Computed values

Q: What does r²SCAN+rVV10 give for I41/amd Zr9S2(110) on I4/mmm Bi2O2Te(101)?
A: The minimum interfacial distance is 1.90 Å.

Task: estimate the r²SCAN+rVV10 shifted to the HSE06 gap result for orthorhombic Na₈Sb₂Po (Immm).
Answer: calculated E_onset − Eg 0.27 eV, direct optical absorption onset E_onset at 10 μm⁻¹ 2.28 eV, direct optical absorption coefficient α at λ = 589 nm 7.4 per μm and photovoltaic efficiency limit of a 0.5 μm film from direct optical transitions 21.0 %

Task: estimate the r²SCAN+rVV10 result for orthorhombic HgAgSI (P2₁2₁2₁).
Answer: E_hull 0.0 meV per atom, energy of cohesion 2.37 eV/atom, density ρ 6.73 g/cm^3 and spin-orbit-corrected formation energy per atom -0.260 eV/atom
In experiments on HgAgSI (high-temperature orthorhombic), the density is 6.67 g/cm³ (directly measured density).

Q: What does r²SCAN with HSE06 band edges give for Zn vacancy in AgZnPO4 (P21) (site 2a at 0.48 0.69 0.17, in equilibrium with the phases into which the crystal would decompose) (remark: further charges may be stable)?
A: The formation energy ΔEf with the Fermi level at the center of the bandgap is 1.17 eV.